[r2SCAN+rVV10] WTaS4 (Pm): bulk modulus = 59 GPa
[r2SCAN+SOC] Ni2MnV (P4/mmm): spin magnetisation = 0.46 T
[r2SCANh] GeSi7 (P-43m): volume = 20.4 Å³/atom
[r2SCAN] VWP4 (Cm): magnetic moment = 0.10 μB/atom
[r2SCAN+rVV10] GaLa4AsSe2 (P2/m): interband ε2 (3 eV) = 5.7, interband ε2 (5 eV) = 7.2
[r2SCAN] GaAuCu2Sc4 (R-3m): elastic constant (C11) = 168 GPa, elastic constant (C12) = 70.1 GPa, elastic constant (C13) = 58.7 GPa, elastic constant (C33) = 180 GPa, elastic constant (C44) = 40.1 GPa, elastic constant (C14) = -19.1 GPa
[r2SCAN] Ca4BiPO (I4mm): largest longitudinal e = 0.56 C/m², largest longitudinal d = 6.7 pC/N, largest shear d = 6.8 pC/N, size of hydrostatic d = 3.7 pC/N, largest longitudinal g = 51.3 mV m/N, largest thickness coupling k2 = 2.5 %
[r2SCAN+rVV10] NpTm2Rb2S6 (C2/m): mean Bader charge (Rb) = 0.83 e, mean Bader charge (Tm) = 1.98 e, mean Bader charge (Np) = 2.05 e, mean Bader charge (S) = -1.28 e
[r2SCAN] Al3Au2Mg (Pmc2_1): permittivity at 633 nm (ε1) = -8.6, permittivity at 633 nm (ε2) = 22
[PBEsol+DMFT] SnRhZrLi (F-43m): largest lasting moment of a d shell in the paramagnet = 0.047 μB, largest instantaneous moment of a d shell = 1.188 μB
[r2SCAN+rVV10 with HSE06 band edges] P63/mmc AgAlO2(10-10) on P42/mnm TiO2(100): valence offset (film less substrate) = 1.68 eV, conduction offset (film less substrate) = 1.18 eV
[r2SCAN] FeY2C4 (Ibam): highest mode slope = 3.8 cm-1/GPa, highest mode Gruneisen parameter = 0.43, least Gruneisen parameter of modes from 50 cm-1 = 0.17, bulk modulus = 147 GPa
[r2SCAN+rVV10] Ag2ZnI4 (Pmn21), (110) surface, ending in I over AgI: surface energy = 0.20 J/m2
[r2SCAN] Sn3Y5S (P6_3/mcm): mean Bader charge (Y) = 1.58 e, mean Bader charge (Sn) = -2.11 e, mean Bader charge (S) = -1.56 e
[r2SCAN+rVV10] RbP (Pnma): reflectance (450 nm) = 14 %, reflectance (550 nm) = 21 %, reflectance (633 nm) = 24 %, reflectance (650 nm) = 27 %
[r2SCAN] BaZn4Ga2 (Cmmm): reflectance (450 nm) = 69 %, reflectance (550 nm) = 65 %, reflectance (633 nm) = 63 %, reflectance (650 nm) = 62 %
[r2SCAN] PdNiY2 (Pmc2_1): interband ε2 (3 eV) = 11, interband ε2 (5 eV) = 6.6
[PBEsol] AgKBr2 (Pmmn), 2 + 2 superlattice: density = 4.489 g/cm³, mean distance to the nearest neighbour = 2.876 Å, lattice constant a = 4.205 Å, lattice constant b = 6.277 Å, lattice constant c = 8.598 Å, mean distance from K to its 6 nearest neighbours = 3.196 Å
[HSE06] In3Al2P4Sb (R3m), on the lattice of In3Ga2P4Sb (remark: doubtful): theoretical band gap = 0.24 eV
[r2SCAN] AlSc2Si (Amm2): electrons per atom (filled shells, Sc 3d) = 1.9, band centre from the Fermi level (filled shells, Sc 3d) = -1.48 eV, electrons per atom (filled shells, Al 3p) = 2.5, band centre from the Fermi level (filled shells, Al 3p) = -2.54 eV, electrons per atom (filled shells, Si 3p) = 3.3, band centre from the Fermi level (filled shells, Si 3p) = -2.72 eV
[r2SCAN] BaNi4As3 (P4/mmm): reflectance (450 nm) = 34 %, reflectance (550 nm) = 51 %, reflectance (633 nm) = 59 %, reflectance (650 nm) = 59 %
[r2SCAN+rVV10] Li3SbSe4 (I-42m): energy above hull = 14 meV/atom, cohesive energy = 3.19 eV/atom, density = 3.83 g/cm³, formation energy with spin-orbit coupling = -0.876 eV/atom
[r2SCAN+SOC] BiY3O6 (R-3), holes: Seebeck coefficient at 300 K (doping 1e+18 per cm³) = 695 μV/K, Seebeck coefficient at 300 K (doping 1e+19 per cm³) = 497 μV/K, Seebeck coefficient at 300 K (doping 1e+20 per cm³) = 298 μV/K, Seebeck coefficient at 300 K (doping 1e+21 per cm³) = 99 μV/K
[r2SCAN shifted to the HSE06 gap] EuHBr (P4/nmm): theoretical onset above band gap = 0.09 eV, onset of direct absorption at 10 per μm = 3.18 eV, direct absorption at 589 nm = 0.00 per μm, efficiency of an ideal solar cell 0.5 μm thick by direct absorption = 10.3 %